Computed values

Q: What does HSE06 hybrid DFT give for PtSSn(100) (#29) (15.3-Å-thick slab)?
A: The mean distance to the closest neighbouring atom is 2.442 Å, the film thickness (nucleus to nucleus) is 13.70 Å and the minimum interatomic distance is 2.350 Å.

Task: estimate the GGA-PBEsol result for Ag₆MnNi₅ (#71) (same cell size and shape as MnNi₅Zn₆).
Answer: mean distance to the closest neighbouring atom 2.487 Å and mean Ag-site bond distance (CN = 12) 2.560 Å

Q: What does HSE06 hybrid DFT give for As₄Ga₂SiZn (#121) (+2% (100) biaxial strain, out-of-plane dimension fixed)?
A: The mean distance to the closest neighbouring atom is 2.433 Å, the min. Si–1NN distance is 2.396 Å and the longest Si–X distance (X = first-shell neighbor) is 2.396 Å.

Q: What does r2SCAN meta-GGA give for Au₂BeSiTe₄ (#82) (same cell size and shape as BeAg₂SiTe₄)?
A: The mean distance to the closest neighbouring atom is 2.561 Å and the mean Au-site bond distance (CN = 4) is 2.757 Å.

Task: estimate the r²SCAN+D3(BJ) result for Cu₄SSb₄Se₃Te₄ (#6) (-3% (001) biaxial strain, out-of-plane dimension fixed).
Answer: mean distance to the closest neighbouring atom 2.637 Å, min. Te–1NN distance 2.573 Å and longest Te–X distance (X = first-shell neighbor) 2.595 Å

Task: estimate the r2SCAN meta-GGA result for the (010) surface of Al2B2N3As (Cm) (5.3 Å film).
Answer: mean distance to the closest neighbouring atom 1.561 Å, film thickness (nucleus to nucleus) 8.877 Å and minimum interatomic distance 1.301 Å

Task: estimate the r²SCAN+rVV10 result for MoSSe (P21/m) (on the lattice of SnSSe).
Answer: mean distance to the closest neighbouring atom 2.478 Å and mean Mo-site bond distance (CN = 6) 2.569 Å

Task: estimate the r²SCAN+rVV10 result for rhombohedral graphite (C) (-3.6% (0001) biaxial strain, out-of-plane dimension fixed).
Answer: mean distance to the closest neighbouring atom 1.368 Å, min. C–1NN distance 1.368 Å and longest C–X distance (X = first-shell neighbor) 1.368 Å

Q: What does r2SCAN meta-GGA give for the (0001) surface of V2Mo2Al3 (R-3m) (18.4 Å film)?
A: The mean distance to the closest neighbouring atom is 2.577 Å, the film thickness (nucleus to nucleus) is 17.49 Å and the minimum interatomic distance is 2.456 Å.

Q: What does r2SCAN meta-GGA give for AsGa₂InP₂ (#119) (+3.6% (001) biaxial strain, out-of-plane dimension fixed)?
A: The mean distance to the closest neighbouring atom is 2.486 Å, the min. As–1NN distance is 2.511 Å and the longest As–X distance (X = first-shell neighbor) is 2.511 Å.

Task: estimate the r2SCAN meta-GGA result for CsCl-type FeSi (+2% (111) biaxial strain, out-of-plane dimension fixed).
Answer: mean distance to the closest neighbouring atom 2.361 Å, min. Si–1NN distance 2.361 Å and longest Si–X distance (X = first-shell neighbor) 2.403 Å

Task: estimate the GGA-PBEsol result for NbP₄ (#15) (same cell size and shape as MoP₄).
Answer: mean distance to the closest neighbouring atom 2.223 Å and mean Nb-site bond distance (CN = 6) 2.438 Å

Q: What does GGA-PBEsol give for Fe₅GaGeMn (#38) (+1.5% uniaxial deformation along [010], cell otherwise fixed)?
A: The mean distance to the closest neighbouring atom is 2.466 Å, the min. Fe–1NN distance is 2.435 Å and the longest Fe–X distance (X = first-shell neighbor) is 2.680 Å.

Q: What does GGA-PBEsol give for orthorhombic CrEuO₃(001) (8.0-Å-thick slab) (remark: not the ground state; doubtful: a label or description may not fit the structure that was computed)?
A: The mean distance to the closest neighbouring atom is 1.970 Å, the film thickness (nucleus to nucleus) is 7.239 Å and the minimum interatomic distance is 1.767 Å.

Q: What does r2SCAN meta-GGA give for Fe₅Sn (#65) (same cell size and shape as Fe₅Ge)?
A: The mean distance to the closest neighbouring atom is 2.450 Å and the mean Sn-site bond distance (CN = 14) is 2.701 Å.

Q: What does GGA-PBEsol give for S₂V (#205) (tetrahedral spin order)?
A: The mean distance to the closest neighbouring atom is 2.258 Å.

Q: What does r2SCAN meta-GGA give for NiPb₄ (#152) (same cell size and shape as NiSn₄)?
A: The mean distance to the closest neighbouring atom is 2.701 Å and the average first-shell bond length around the Pb site is 2.964 Å.

Task: estimate the r2SCAN meta-GGA result for the (001) surface of AgAl6 (I4/mmm) (13.7 Å film).
Answer: mean distance to the closest neighbouring atom 2.854 Å, film thickness (nucleus to nucleus) 12.18 Å and minimum interatomic distance 2.846 Å

Task: estimate the r2SCAN meta-GGA result for Hf6PbAs2 (P3) (on the lattice of Hf6GeAs2).
Answer: mean distance to the closest neighbouring atom 2.702 Å and mean Pb-site bond distance (CN = 9) 2.873 Å

Task: estimate the r2SCAN meta-GGA result for Al₂As₃In₂P (#160) (same cell size and shape as In₂Al₂PSb₃).
Answer: mean distance to the closest neighbouring atom 2.624 Å and mean As-site bond distance (CN = 4) 2.714 Å

Q: What does r2SCAN meta-GGA give for Al4C2SSe (I-4) (+5.4% shear strain between [100] and [001])?
A: The mean distance to the closest neighbouring atom is 2.066 Å, the min. Se–1NN distance is 2.438 Å and the longest Se–X distance (X = first-shell neighbor) is 2.500 Å.

Task: estimate the HSE06 hybrid DFT result for CrCuO₃SSr₂(100) (#129) (9.7-Å-thick slab).
Answer: mean distance to the closest neighbouring atom 2.144 Å, film thickness (nucleus to nucleus) 8.113 Å and minimum interatomic distance 1.813 Å

Q: What does r²SCAN+rVV10 give for GePdS₄ (#10) (same cell size and shape as PdGeSe₄)?
A: The mean distance to the closest neighbouring atom is 2.429 Å and the mean S-site bond distance (CN = 3) is 2.445 Å.

Task: estimate the r²SCAN+rVV10 result for Mo₄SSe₃Te₄ (#8) (+2.4% [010]/[100] shear strain).
Answer: mean distance to the closest neighbouring atom 2.564 Å, min. Te–1NN distance 2.702 Å and longest Te–X distance (X = first-shell neighbor) 2.735 Å

Q: What does r2SCAN meta-GGA give for Ba₄CaS₂Se₃ (#8) (same cell size and shape as CaPb₄Se₃S₂)?
A: The mean distance to the closest neighbouring atom is 2.892 Å and the mean Ba-site bond distance (CN = 6) is 3.067 Å.

Task: estimate the r2SCAN meta-GGA result for AuInZr(110) (#216) (11.3-Å-thick slab).
Answer: mean distance to the closest neighbouring atom 2.765 Å, film thickness (nucleus to nucleus) 9.123 Å and minimum interatomic distance 2.737 Å

Q: What does r2SCAN meta-GGA give for CSc₅ (#166) (+4.5% [112̄0]/[11̄00] shear strain)?
A: The mean distance to the closest neighbouring atom is 2.754 Å, the min. C–1NN distance is 2.255 Å and the longest C–X distance (X = first-shell neighbor) is 2.303 Å.

Task: estimate the r²SCAN+D3(BJ) result for In2Ga2SSe3 (Pm) (-3% biaxial strain in the (001) plane, other dimensions held).
Answer: mean distance to the closest neighbouring atom 2.428 Å, min. S–1NN distance 2.332 Å and longest S–X distance (X = first-shell neighbor) 2.536 Å

Task: estimate the HSE06+D3 result for gray Se (+2.25% [0001]/[11̄00] shear strain).
Answer: mean distance to the closest neighbouring atom 2.349 Å, min. Se–1NN distance 2.349 Å and longest Se–X distance (X = first-shell neighbor) 2.349 Å

Q: What does r2SCAN meta-GGA give for Hf₂RhZn(110) (#123) (11.6-Å-thick slab)?
A: The mean distance to the closest neighbouring atom is 2.752 Å, the film thickness (nucleus to nucleus) is 9.544 Å and the minimum interatomic distance is 2.646 Å.

Q: What does r2SCAN meta-GGA give for GaMg(100) (#63) (9.8-Å-thick slab)?
A: The mean distance to the closest neighbouring atom is 2.624 Å, the film thickness (nucleus to nucleus) is 8.150 Å and the minimum interatomic distance is 2.512 Å.

Task: estimate the HSE06 hybrid DFT result for the (010) surface of Al5PAsSb3 (Imm2) (6.3 Å film).
Answer: mean distance to the closest neighbouring atom 2.526 Å, film thickness (nucleus to nucleus) 4.871 Å and minimum interatomic distance 2.359 Å